Computed values

When CoZn$_{2}$ (Cmcm) is calculated with r2SCAN, the stiffness matrix element C$_{44}$ is 70.8 GPa, the stiffness matrix element C$_{55}$ is 42.5 GPa and the stiffness matrix element C$_{66}$ is 19.8 GPa. We ran r2SCAN on Sc$_{4}$CoRu$_{2}$Ga (R$\bar{3}$m) and found that its average Bader volume per Sc atom is 10.6 Å³, its average Bader volume per Co atom is 18.9 Å³, its average Bader volume per Ru atom is 25.5 Å³ and its average Bader volume per Ga atom is 21.3 Å³. When BaCu$_{2}$Sb$_{2}$Se$_{6}$ (P$\bar{1}$) is calculated with PET-OMat-S (machine-learned potential), the Voigt–Reuss–Hill shear modulus is 8.07 GPa, the Young's modulus E in the Hill approximation is 20.24 GPa, the Hill-averaged Poisson ratio is 0.254, the longitudinal wave speed c$_{L}$ in a polycrystal is 2.315 km s⁻¹, the transverse elastic wave velocity in the polycrystal is 1.330 km s⁻¹ and the elastic Debye temperature θ$_{D}$ is 137.9 K. When a B$_{\mathrm{Hf}}$ center in La$_{2}$Hf$_{2}$O$_{7}$ glass (averaged over sites) is calculated with HSE06 (remark: this method missed its lab check; a learned potential made the glass; only 3 of 6 sites gave a value), the vertical (Franck–Condon) 0 → -1 transition level above the VBM is 2.56 eV and the vertical transition level (0 → -1), depth below the conduction band minimum is 2.83 eV. We ran PET-OMat-S (machine-learned potential) on AgTlTe (P$\bar{6}$m2) (remark: without LO-TO splitting) and found that its highest-frequency Γ mode without LO–TO splitting is 133 cm^-1. We ran r2SCAN on Ti$_{2}$NbN (R$\bar{3}$m) and found that its density of states at the Fermi level is 0.74 per eV per atom. We ran HSE06 + SOC on holes in GeAs$_{2}$O$_{7}$ (P$\bar{1}$) (remark: The holes are so heavy that they may hop rather than move in bands, which the calculation assumes) and found that its maximum power factor divided by relaxation time at 300 K is 7.3 ×10¹⁰ W/(m K² s), its maximum power factor divided by relaxation time at 600 K is 13 ×10¹⁰ W/(m K² s) and its maximum power factor divided by relaxation time at 900 K is 14 ×10¹⁰ W/(m K² s). We ran r2SCAN+U on Na$_{2}$NiF$_{5}$ (C2/c) and found that its electron effective mass along the b axis is 28 m_0 and its conduction-band effective mass along a is 39 m_0. When C$_{2}$HCl$_{5}$ (Pnma) is calculated with r2SCAN+D3(BJ), the volume is 21.2 A^3/atom. When ordered Hf$_{0.5}$Zr$_{0.5}$S$_{3}$ (Pm) is calculated with r2SCAN+rVV10 and r2SCAN, the Fröhlich polaron constant α of conduction electrons is 0.762, the binding energy of the electron polaron is 28 meV, the electron polaron mass is 0.92 m_0 and the mean polar LO phonon energy is 36 meV. We ran r2SCAN on CuTiTeO$_{6}$ (C2/c) and found that its stiffness matrix element C$_{44}$ is 26.9 GPa, its stiffness matrix element C$_{55}$ is 34.0 GPa, its stiffness matrix element C$_{66}$ is 72.7 GPa, its stiffness matrix element C$_{15}$ is -4.2 GPa, its stiffness matrix element C$_{25}$ is 2.1 GPa and its stiffness matrix element C$_{35}$ is 8.4 GPa. We ran r2SCAN+rVV10 on Ba6AsS2I3 (C2/m) and found that its partial DOS of Ba 5d states at E$_{F}$ per eV and Ba atom is 0.74, its partial DOS of As 4s states at E$_{F}$ per eV and As atom is 0.001, its partial DOS of As 4p states at E$_{F}$ per eV and As atom is 0.048, its partial DOS of S 3p states at E$_{F}$ per eV and S atom is 0.024 and its partial DOS of I 5p states at E$_{F}$ per eV and I atom is 0.032. We ran r2SCAN + SOC on ZnGeSe2 (P3m1) and found that its 600 K thermoelectric power (TEP) without doping is -388 μV K⁻¹ and its 900 K thermoelectric power (TEP) without doping is -266 μV K⁻¹. We ran r2SCAN on MnCu$_{6}$Zn$_{2}$ (C2/m) and found that its total magnetic moment per atom is 0.00 Bohr magnetons per atom. We ran r2SCAN on MgTa$_{2}$Ni$_{9}$ (P4/mmm) and found that its density of states at the Fermi level is 0.12 per eV per atom. When hexagonal titanium diboride is calculated with LDA, the formation energy from the elements is -1.14 eV per atom. Measurements on it find a formation enthalpy of -77.4 kcal/mol (298 K, oxygen bomb calorimetry). When NiSn(SO$_{4}$)$_{2}$ (C2/m) is calculated with r2SCAN+U (remark: has imaginary modes), the most imaginary phonon frequency is -73 cm^-1, the highest lattice vibrational frequency is 1267 cm^-1 and the highest long-wavelength LO phonon frequency ω$_{LO}$ is 1267 cm^-1. We ran r2SCAN + SOC on SrGaGeH (P3m1) (remark: The undoped crystal's own electrons and holes change the coefficient by 10 μV/K or more up to 10¹⁸ per cm³ at 900 K, and the second set's often at heavier doping and lower temperature too. Those values hang on the gap, and on giving electrons and holes the same relaxation time. r2SCAN usually makes a gap too narrow. HSE06 gives these bands a gap of 0.97 eV) and found that its 600 K thermoelectric power (TEP) without doping is -212 μV K⁻¹ and its 900 K thermoelectric power (TEP) without doping is -176 μV K⁻¹. We ran r2SCAN+rVV10 on K$_{2}$Pu$_{2}$Cl$_{7}$ (Cmmm) and found that its local magnetic moment on Pu is 5.14 μB. We ran r2SCAN+rVV10 on Eu(NO$_{3}$)$_{3}$ (P2$_{1}$/c) and found that its stiffness matrix element C$_{46}$ is -1.0 GPa. We ran BEEF-vdW on a neutral V$_{\mathrm{Ni}}$ center (site 2 of 3) in SrLa$_{2}$Ni$_{9}$ (R$\bar{3}$m) (36-atom supercell) (remark: doubtful: the average over energy may be far from the value at the Fermi level itself, and can even change the other way) and found that its DOS near E$_{F}$ (about ±0.4 eV) is 0.954 states/eV per atom. We ran r2SCAN with HSE06 band edges on F on O's site in Ba2BiTaO6 (C2/m) (site 8j at 0.03 0.27 0.31) (remark: The perfect crystal gains by a distortion that a defect or a carrier set off in another calculation, so it is probably unstable at 0 K, and these numbers are for the undistorted form) and found that its zero-phonon line (ZPL) for hole capture at q = 0 is 2.83 eV, its lattice reorganization energy λ (h⁺ capture, initial q = 0) is 1.38 eV, its average vibrational quantum for hole capture by a center of charge 0 is 50 meV, its lower bound on the electron–phonon coupling strength (Huang–Rhys S) for hole capture at defect charge 0 is 27.7 and its peak emission energy E$_{em}$ for hole capture at charge 0 (if radiative) is 1.45 eV. We ran HSE06 on PtGaTaO$_{6}$ (P4$_{2}$nm) and found that its calculated E$_{g}$^dir is 3.05 eV, its bandgap calculated with spin–orbit coupling (SOC) is 2.85 eV and its calculated min. direct gap (incl. SOC) is 3.09 eV. We ran r2SCAN on a neutral V$_{\mathrm{Bi}}$ center in AgBiI$_{4}$ (silver bismuth tetraiodide) (Imma) (Bi-rich) and found that its E$_{f}$ is 1.70 eV. When WN (10$\bar{1}$0) on Ba$_{2}$ZrO$_{4}$ (001) is calculated with r2SCAN+rVV10 (remark: this method failed a lab check: work of separation), the work of separation per unit area is 1.47 J m-2. When HfIrPtZn (I$\bar{4}$m2) is calculated with r2SCAN, the lightness (L*) is 77, the CIE 1976 a* coordinate is 2, the CIELAB b* (+ yellow, − blue) is 2 and the chroma (C*$_{ab}$) is 3. When Ta$_{2}$Nb$_{3}$Mo$_{3}$ (Immm) is calculated with r2SCAN, the real dielectric function ε$_{1}$(633 nm) is -4.2 and the ε″(633 nm) is 26. When a Li$_{\mathrm{Mg}}$ center in orthorhombic cordierite Mg$_{2}$Al$_{4}$Si$_{5}$O$_{18}$ (at the chemical potential limit most favorable to the defect) is calculated with r2SCAN with HSE06 band edges (remark: further charges may be stable), the formation energy with the Fermi level at midgap is 0.47 eV. We ran HSE06 on Al on B's site next to Be on B's site in h-BN (P63/mmc) and found that its magnetic moment (q = +1) is 2 μB, its magnetic moment (q = 0) is 1 μB and its magnetic moment (q = -1) is 0 μB. We ran PET-OMat-S (machine-learned potential) on Ti$_{6}$NbMoCu$_{4}$ (Pmmm) (superlattice with a 1 + 1 repeat) and found that its formation energy from the elements is -0.06 eV per atom. When ZrB$_{2}$ (10$\bar{1}$1) on Hf$_{2}$Te (001) is calculated with r2SCAN+rVV10, the work of separation per unit area is 1.83 J m-2, the shortest nearest-neighbor distance across the interface is 2.29 Å and the contact potential difference is 0.73 eV. When ScCuRhSi$_{2}$ (I$\bar{4}$m2) is calculated with AM05, the volume is 14.7 A^3/atom.